Computed values

rhombohedral LaFeO3 was studied in BEEF-vdW (remark: doubtful), where its unit-cell volume (hexagonal axes, Z = 6) equals 360.4 Å³. Within r2SCAN+rVV10, Ar1 F4 Fe1 (P21/c, no. 14) is found to have a unit-cell volume of 197.6 Å³, a number of atoms in the cell of 12 and a volume per atom of 16.47 Å³. YAg3Pd8Bi4 (I4/mmm) was studied in PET-MAD-S 1.6 (machine-learned potential) (remark: doubtful: it relaxed to a cell whose proportions differ from the given one's by over 8%), where its unit-cell volume equals 612.0 Å³ and its number of atoms in the cell equals 32. Within BEEF-vdW, Ta1 Ti1 W2 (F-43m, no. 216) is found to have a unit-cell volume of 266.0 Å³, a number of formula units Z of 4 and a volume per atom of 16.62 Å³. Be4 Br3 F5 (P1, no. 1) was studied in HSE06, where its unit-cell volume (12 atoms) equals 220.3 Å³ and its volume per atom equals 18.36 Å³. pyrophanite (TiMnO3) (R-3) was studied in HSE06 (remark: not the ground state), where its unit-cell volume (hexagonal axes, Z = 6) equals 325.1 Å³ and its volume per atom equals 10.84 Å³. Hg1 Mg2 O6 Zn3 (C2, no. 5) was studied in HSE06, where its unit-cell volume (24 atoms) equals 250.4 Å³. C1 Hf3 Mg1 (Pm-3m, no. 221) was studied in MS-PBEl, where its unit-cell volume (Z = 1) equals 92.02 Å³. Within PBEsol, Co3MoN4 (P-43m) is found to have a unit-cell volume of 79.92 Å³ and a number of formula units Z of 1. Within Tersoff (force field), O2 Si1 (I-4, no. 82) is found to have a unit-cell volume of 401.7 Å³ and a number of formula units Z of 8. Within SevenNet-l3i5 (machine-learned potential), As1 Ca1 Na1 O4 (I-4, no. 82) is found to have a unit-cell volume (14 atoms) of 252.2 Å³. Within PBE, Bi1 Ga1 O3 (P63/mmc, no. 194) is found to have a unit-cell volume (10 atoms) of 139.5 Å³. Bi1 Ga1 Ge1 Te4 (I-4m2, no. 119) was studied in PET-MAD-S 1.6 (machine-learned potential), where its unit-cell volume equals 425.8 Å³ and its number of atoms in the cell equals 14. Ir2 La4 Sn1 (Cmcm, no. 63) was studied in r²SCAN, where its unit-cell volume equals 856.0 Å³ and its number of atoms in the cell equals 28. Be1 Cd3 S1 Te3 (Cm, no. 8) was studied in AM05, where its unit-cell volume (Z = 2) equals 455.1 Å³ and its volume per atom equals 28.45 Å³. Within PBE, cubic perovskite SrRuO3 (remark: not the ground state) is found to have a unit-cell volume of 62.76 Å³ and a number of atoms in the cell of 5.